Simulation summary

RaCrS2 (P4/nmm, No. 129) by r2SCAN+rVV10 → electronic density of states at the Fermi level N(E_F) 0.097 per eV per atom
Y3Ir2Si2 (Cmcm, No. 63) by r2SCAN meta-GGA → electronic density of states at the Fermi level N(E_F) 0.46 per eV per atom
CuPtTe4 (P2/m, No. 10) by r2SCAN+rVV10 → electronic density of states at the Fermi level N(E_F) 0.53 per eV per atom
L21 Co2NbGa by r2SCAN meta-GGA → electronic density of states at the Fermi level N(E_F) 0.20 per eV per atom
Rb5UO5 (C2/m, No. 12) by r2SCAN+U → electronic density of states at the Fermi level N(E_F) 0.12 per eV per atom
Ca4Pd2Ag3 (P-3m1) by r2SCAN meta-GGA → electronic density of states at the Fermi level N(E_F) 0.40 per eV per atom
ZrPtIn (P-62c, No. 190) by r2SCAN meta-GGA → electronic density of states at the Fermi level N(E_F) 0.35 per eV per atom
BaPd3 (R-3m, No. 166) by r2SCAN meta-GGA → electronic density of states at the Fermi level N(E_F) 0.78 per eV per atom
NiMo6Se8 (P1, No. 1) by r2SCAN meta-GGA → electronic density of states at the Fermi level N(E_F) 0.18 per eV per atom
MgHf2Co2Ir2Al (P-4m2, No. 115) by r2SCAN meta-GGA → electronic density of states at the Fermi level N(E_F) 0.27 per eV per atom
Ti4CoZn (P4/mmm, No. 123) by r2SCAN meta-GGA → electronic density of states at the Fermi level N(E_F) 0.54 per eV per atom
Zr2RuGa3 (P63/mmc, No. 194) by r2SCAN meta-GGA → electronic density of states at the Fermi level N(E_F) 0.53 per eV per atom